DFT results

| compound | symmetry | functional | result |
|---|---|---|---|
| trigonal Rb3HgPd2F9 | P-3m1 | DFT-r2SCAN | mean electron mass 1.20 m_e |
| tetragonal Y2Au2Bi | P4/mbm | r2SCAN+rVV10 | shear modulus 27.3 GPa; Young's modulus 74.3 GPa; Poisson ratio 0.36; density 10.7 g/cm³; hydrostatic bulk modulus 88.9 GPa; universal anisotropy index 0.33 |
| orthorhombic Li6BeO4 | Pmmn | DFT-r2SCAN | volume 8.1 Å³/atom |
| tetragonal MnCoZn4 | P4/mmm | PBEsol+SOC | net moment 0.42 μB/atom |
| monoclinic Ti3Nb4Mo2 | C2/m | DFT-r2SCAN | calculated band gap 0.00 eV |
| monoclinic Ga5Al | P21/m | DFT-r2SCAN | colour CIELAB (L*) 93; colour CIELAB (a*) -2; colour CIELAB (b*) -2; colour CIELAB (C*) 2 |
| cubic YCu6O8Br | Fm-3m | DFT-r2SCAN | plasma frequency 1.29 eV; rms Fermi velocity 2.65 ×10⁵ m/s; resistivity times mean free path 80.1 ×10⁻¹⁶ Ω m²; spin polarisation of current 100 % |
| orthorhombic La6In5Sn | Cmmm | DFT-r2SCAN | interband ε2 (3 eV) 9.8; interband ε2 (5 eV) 5.9 |